Computed values

formula; symmetry; method; result
InYSe3; R3m; r²SCAN+rVV10; volume 29 Å^3/atom
AgCo5Se8; Cm; DFT (r2SCAN); "nearest-neighbour Co–Se distance 2.32 angstrom; nearest-neighbour Ag–Se distance 2.64 angstrom"